DFT results

ZrV2S3Se3 in P3m1, No. 156 by HSE06+D3(BJ) (remark: another spin order may be lower) -> net moment 2.03 μB/formula unit
Cu8Al in I4/mmm, No. 139 by r²SCAN -> magnetic moment 0.00 μB/formula unit
Sr2CuO2Cl in R-3m, No. 166 by r2SCAN+rVV10 -> magnetic moment 0.00 μB/formula unit
Li2CrOCl5 in Cm, No. 8 by HSE (remark: another spin order may be lower) -> total spin moment per formula unit 1.00 μB
Cs2MnCl4 in I4/mmm, No. 139 by r2SCAN+rVV10 (remark: not the ground state) -> magnetic moment per formula unit 5.00 μB
Mg15Hf48FeN16 in Fmm2, No. 42 by GGA-PBEsol (remark: the magnetic order is undecided) -> magnetic moment per formula unit 0.00 μB
Sr2CaBi2Cu2O8 in Ccc2 by r2SCAN+rVV10 -> total spin moment 0.00 μB/formula unit
Mn3Zn11 in Immm by r²SCAN (remark: the magnetic order is undecided) -> net magnetic moment 0.00 μB/formula unit